lithium strontium phosphide LiSrP (space group No. 187), (11-20)-plane biaxial strain: +2.4% | AM05 | lowest ω_opt(Γ) (< 0 if imaginary) 110.8 1/cm
AlBAs₂ (space group No. 115), (001)-plane biaxial strain: +1% | DFT (PBEsol) | lowest ω_opt(Γ) (< 0 if imaginary) 117.4 1/cm | κl,avg (300 K) 71.86 W/m-K | phonon thermal conductivity κph in the plane normal to c at 300 K 76.72 W/m-K | κL along the c axis at 300 K 62.15 W/m-K | average κL at 300 K (isotopically pure) 72.93 W/m-K
BeZn4S3Se2 (space group R3m) | DFT (PBEsol) | lowest ω_opt(Γ) (< 0 if imaginary) 42.59 1/cm | direction-averaged optical dielectric constant 6.411 | n∞ (orientational average) 2.532 | birefringence (ne − no) 0.010
Sb₃Te₂ (space group No. 166) | DFT (PBEsol) | lowest ω_opt(Γ) (< 0 if imaginary) 49.93 1/cm
barium orthosilicate (space group No. 70), using the Sr₂SiO₄ cell parameters | DFT (PBEsol) | lowest ω_opt(Γ) (< 0 if imaginary) -51.11 1/cm | direction-averaged optical dielectric constant 3.576 | n∞ (orientational average) 1.891; vs experimental value: unstrained Ba2SiO4 (Pnma): refractive index = 1.83 (at 589 nm, greatest principal value)
Cr-Ni compound CrNi₂ (space group No. 63) | DFT (PBEsol) | lowest ω_opt(Γ) (< 0 if imaginary) 171.3 1/cm
1T-hafnium diselenide, strained +1.5% in shear between [1-100] and [0001] | DFT-LDA | lowest ω_opt(Γ) (< 0 if imaginary) 93.36 1/cm
VCr3B2 (space group Fmm2), -0.8% uniaxial strain along [001] | PET-OMat-S (machine-learned potential) | lowest ω_opt(Γ) (< 0 if imaginary) -194.0 1/cm
Au-Ag-In-Sn compound Au₂AgIn₂Sn (space group No. 115), (001)-plane biaxial strain: -1.5% | DFT (r2SCAN) | lowest ω_opt(Γ) (< 0 if imaginary) 38.31 1/cm
ZrNi2Si2 (space group I4/mmm), at 10 GPa | hybrid DFT (HSE06) | lowest ω_opt(Γ) (< 0 if imaginary) 187.4 1/cm
wurtzite InP (space group P63mc), -2.4% uniaxial strain along [11-20] | hybrid DFT (HSE06) | lowest ω_opt(Γ) (< 0 if imaginary) 54.71 1/cm
CaSiTeO6 (space group P-6c2), +1.5% uniaxial strain along [0001] | DFT (PBEsol) | lowest ω_opt(Γ) (< 0 if imaginary) 59.04 1/cm | direction-averaged optical dielectric constant 3.468 | n∞ (orientational average) 1.862 | birefringence (ne − no) -0.175
Mg3HgO4 (space group Cmmm) | SevenNet-l3i5 (machine-learned potential) | lowest ω_opt(Γ) (< 0 if imaginary) 112.3 1/cm
NiK₄P₂S₈ (space group No. 2) | hybrid DFT (HSE06) | lowest ω_opt(Γ) (< 0 if imaginary) 38.03 1/cm
LaSeCl (space group F-43m) | SevenNet-0+D3(BJ) (machine-learned potential) | lowest ω_opt(Γ) (< 0 if imaginary) 130.1 1/cm
Cu₂SrBaS₂F₂ (space group No. 99) | DFT (PBEsol) | lowest ω_opt(Γ) (< 0 if imaginary) 66.35 1/cm | direction-averaged optical dielectric constant 5.700 | n∞ (orientational average) 2.388 | birefringence (ne − no) -0.418